Calculated properties

Co5Ni2Si2Ge2 [No. 156] by mBEEF (remark: another spin order may be lower) → total magnetic moment 3.83 μB per formula unit
AcMoO3 [No. 167] by r2SCAN → total magnetic moment 0.00 μB per formula unit
TiNb6In2 [C2/m] by r2SCAN → total magnetic moment 0.00 μB per formula unit
Ti2Fe2Ir4CoNi3Ga4 [Fmm2] by r2SCAN (remark: another spin order may be lower) → total magnetic moment 7.15 μB per formula unit